DFT results

- Ba2InGa3 in Cm: r2SCAN colour parameter L* 81, CIELAB a* 0.00, yellowness (b*) -2, CIE 1976 a,b chroma 2
- CuGeSiP3 in P1, Cm configuration, 71% heteroatomic pairs: LDA electronic DOS in a window of about ±0.4 eV centered on the Fermi energy 0.116 states/eV per atom
- Zn2SnSiAs4 in I-4: r2SCAN (remark: signs depend on the cell's orientation) e14 component of the piezoelectric stress tensor 0.05 C/m2, e15 component of the piezoelectric stress tensor -0.02 C/m2, e31 component of the piezoelectric stress tensor -0.03 C/m2, e36 component of the piezoelectric stress tensor 0.11 C/m2
- half-Heusler HfRhSb(111) surface in F-43m, Hf-terminated, with Rh beneath, from the bulk band edges: r2SCAN surface ionization potential (IP) 3.8 eV